CrGeLiO4 in P4122 by r2SCAN+U → volume of the unit cell 268.2 Å³, number of formula units Z 4, volume per atom 9.580 Å³